Al2 C4 Ta3 Ti3 [P-3m1]
functional: SevenNet-l3i5 (machine-learned potential)
conventional cell volume: 157.7 Å³
number of formula units Z: 1

Si4 Ta1 Ti1 [Amm2]
functional: PBEsol
conventional cell volume: 171.1 Å³
number of formula units Z: 2

Au1 Ni4 Yb1 [F-43m]
functional: HSE06
remark: doubtful
conventional cell volume (24 atoms): 343.3 Å³
volume per atom: 14.30 Å³

Al1 Au1 I1 N1 [R3m]
functional: LDA
remark: doubtful: it relaxed to a cell whose proportions differ from the given one's by over 8%
conventional cell volume (hexagonal axes, 12 atoms): 224.0 Å³
volume per atom: 18.67 Å³

S1 Se2 Sn3 [Fmmm]
functional: PET-MAD-S 1.6 (machine-learned potential)
conventional cell volume (24 atoms): 636.8 Å³

Al2 Au1 Pd6 [C2/m]
functional: r²SCAN
conventional cell volume (Z = 2): 268.4 Å³

Ga1 Pd1 Pt1 Zn1 [P4mm]
functional: vdW-DF2
conventional cell volume: 65.91 Å³
number of formula units Z: 1

Lu1 S2 Se2 Ta1 [Pm]
functional: PBE+D3(BJ)
conventional cell volume (Z = 1): 135.7 Å³

Au4Al3 [I4/mmm]
functional: EAM (force field)
remark: doubtful: it relaxed to a cell whose proportions differ from the given one's by over 8%
conventional cell volume: 244.6 Å³
number of atoms in the cell: 14

Cl1 Lu1 Te1 [P6_3mc]
functional: PBE
conventional cell volume: 212.0 Å³
number of formula units Z: 2

B1 P1 Ta4 [I422]
functional: r²SCAN
conventional cell volume: 174.1 Å³
number of formula units Z: 2

As3 Pd4 Sb1 Sr2 [P-4m2]
functional: N12
conventional cell volume: 200.8 Å³
number of formula units Z: 1

Ge2 Ni1 [Pnnm]
functional: PET-OMat-S (machine-learned potential)
conventional cell volume: 94.74 Å³
number of formula units Z: 2

K2 O4 S1 [Pnma]
functional: r²SCAN
conventional cell volume: 429.8 Å³
number of formula units Z: 4

C1 N2 Ta2 Ti1 [Pm]
functional: PBEsol
conventional cell volume (Z = 1): 66.62 Å³

Li1 Mn1 Pt2 Sn2 [P-4m2]
functional: r²SCAN
conventional cell volume: 118.8 Å³
number of atoms in the cell: 6
volume per atom: 19.80 Å³